- B2 AlRu: AM05 cell volume 26.32 Å³, number of formula units Z 1
- Sc5Sb4Se (space group Immm): PBEsol cell volume 471.1 Å³, number of atoms in the cell 20
- YInGa$_4$Al$_2$N$_8$ (space group Cm): PBE cell volume 405.7 Å³, number of formula units Z 2
- CaCdF$_4$ (space group P4/mmm): PBE cell volume 83.26 Å³, number of formula units Z 1, volume per atom 13.88 Å³
- VSnPtS$_6$ (space group Cm): r2SCAN+D3(BJ) cell volume (Z = 2) 359.0 Å³, volume per atom 19.95 Å³
- Co6ZrPtGe5 (space group P-6m2): PBE cell volume (13 atoms) 176.2 Å³
- Pt$_2$BiSbSe$_2$ (space group Pm): BEEF-vdW cell volume (6 atoms) 145.9 Å³
- HfTi$_3$N (space group Pmn2$_1$): r2SCAN cell volume 155.5 Å³, number of formula units Z 2, volume per atom 15.55 Å³
- NiSn3Pb (space group C2221): r2SCAN cell volume (Z = 4) 493.0 Å³
- Fr2IrCl6 (space group Fm-3m): r2SCAN+rVV10 cell volume (36 atoms) 1089 Å³
- V$_2$TeSe$_3$ (space group Pm): r2SCAN+rVV10 cell volume 131.4 Å³, number of formula units Z 1, volume per atom 21.90 Å³
- Ag$_2$HgSiSe$_4$ (space group Pmn2$_1$): HSE06 cell volume (16 atoms) 416.3 Å³, volume per atom 26.02 Å³
- Ba2IrZnO6 (space group Fm-3m): MACE-MPA-0 (machine-learned potential) cell volume (40 atoms) 556.7 Å³
- Ca$_3$Ga$_6$BiSb$_2$ (space group C2/m): r2SCAN cell volume (24 atoms) 565.4 Å³
- CsInTe$_2$ (space group C2/c): SCAN cell volume 2812 Å³, number of atoms in the cell 64
- Sn$_2$Cd$_3$Hg$_3$Se$_2$Te$_6$ (space group P1): PBEsol cell volume 504.0 Å³, number of atoms in the cell 16
- Hf$_5$Ru$_3$ (space group P4/mmm): r2SCAN cell volume 144.0 Å³, number of formula units Z 1, volume per atom 18.00 Å³
- HfNbC$_2$ (space group P4/mmm): optB86b-vdW cell volume 47.32 Å³, number of formula units Z 1
- hexagonal CdSe: vdW-DF3-opt2 cell volume 115.3 Å³, number of atoms in the cell 4
- Rb$_3$PbF$_7$ (space group Cm): r2SCAN cell volume 436.5 Å³, number of atoms in the cell 22
- PbSnSeTe (space group Amm2): LDA cell volume 230.1 Å³, number of formula units Z 2, volume per atom 28.76 Å³
- ZnZrNi$_2$ (space group P4/mmm): LDA cell volume 53.30 Å³, number of formula units Z 1
- Ru$_2$FeNiSi$_8$ (space group R3m): PBE cell volume (hexagonal axes, 36 atoms) 508.8 Å³
- CrCoF2Cl2 (space group Cmmm): PBEsol cell volume (12 atoms) 176.3 Å³, volume per atom 14.69 Å³
- Co$_2$PtPd (space group Pmmm): MACE-MPA-0 (machine-learned potential) cell volume 53.95 Å³, number of atoms in the cell 4
- Na$_4$SeS (space group P4/mmm): r2SCAN+rVV10 cell volume 144.9 Å³, number of formula units Z 1
- OsCu$_2$Be$_3$ (space group P4/mmm): r2SCAN cell volume 60.54 Å³, number of atoms in the cell 6
- CuSnSeS$_2$ (space group C2/m): rVV10 cell volume 476.6 Å³, number of formula units Z 4, volume per atom 23.83 Å³
- Fe2Rh3Si (space group P2/m): r2SCAN cell volume 77.70 Å³, number of atoms in the cell 6, volume per atom 12.95 Å³
- Pt$_2$HgSn$_4$ (space group R$\bar{3}$m): PBEsol cell volume (hexagonal axes, 21 atoms) 481.3 Å³
- Cr3AgO8 (space group C2/m): MACE-MPA-0 (machine-learned potential) cell volume (Z = 2) 341.5 Å³
- YPtZn$_2$ (space group Pmmn): r2SCAN cell volume 147.9 Å³, number of atoms in the cell 8